DFT results

formula, symmetry, case, method, remark, migration barrier for O by vacancies in all three directions [eV]
NiTeO3, Pnma, "ion: O, by: vacancy, directions: 3", "r2SCAN+U (on a learned potential's structures, which DFT didn't relax again where its forces were small, with any size correction from that potential's own relaxations)", here with no correction for the supercell's size, 1.48